Computed values

tetragonal GaTi4Si (P4/mcc, No. 124)
functional: DFT-r2SCAN
atomic volume: 15.9 Å³/atom

(010) monoclinic AlAg3Mg surface (P21/c, No. 14)
functional: DFT-r2SCAN
surface energy per unit area: 0.88 J m⁻²

body-centered cubic Na(110) on top of hexagonal Ta4AlC3(0001)
functional: r2SCAN+rVV10
work of interfacial separation: 1.43 J m⁻²
shortest nearest-neighbour distance across the interface: 3.11 angstrom
contact potential: -1.97 eV

Lu3CuO6 (P-1), +3% uniaxial strain along [010]
functional: DFT-HSE06
calculated minimum direct energy gap: 2.101 eV